Simulation summary

Q: What does r2SCAN with HSE06 band edges give for Be on B's site in Ag2AlBSe4 [I-4] (in the growth that favours it most)?
A: The defect formation energy of the 0 charge state for EF at the valence band edge is 0.74 eV and the defect formation energy of the -1 charge state for EF at the valence band edge is 0.86 eV.

Q: What does HSE06+BSE give for h-BN [P63/mmc]?
A: The lowest direct exciton binding energy is 0.803 eV, the photon energy of the first optically allowed exciton resonance is 5.226 eV and the refractive index at 589 nm including excitonic effects is 2.176.
In the lab, it shows an exciton binding energy of 149 meV (hBN, single crystal, optical absorption and cathodoluminescence) and a refractive index of 1.952 (3-coordinated, at 589 nm, mean over crystal directions).

Task: estimate the r2SCAN+SOC result for the (10-10) facet of ReTaSi [P-62m, No. 189] (film thickness 11.8 Å).
Answer: surface energy per unit area 2.61 J/m^2

Task: estimate the r2SCAN meta-GGA result for a neutral Ge-site vacancy in RbGe3TaO9 [P-6c2, No. 188] (germanium chemical potential at its upper limit).
Answer: change in net magnetisation 0.0 Bohr magnetons

Q: What does r2SCAN+rVV10 give for the (100) surface of Sr12Al14O33 [I-4]?
A: The surface energy per unit area is 1.11 J/m^2.

Task: estimate the r2SCAN meta-GGA result for the (211) facet of ordered V3Ge0.5Si0.5 [Pm-3, No. 200].
Answer: surface energy per unit area 2.37 J/m^2

Q: What does r2SCAN meta-GGA give for RhCr2V3 [P4/mmm, No. 123]?
A: The net spin moment is 0.04 μB/atom.

Task: estimate the r2SCAN+rVV10 result for AmOBr [P4/nmm] (at 600 K).
Answer: median group velocity of heat-carrying phonons along the direction of highest thermal conductivity 1.6 km/s and median phonon lifetime (heat-carrying modes, κ_max direction) 4.9 ps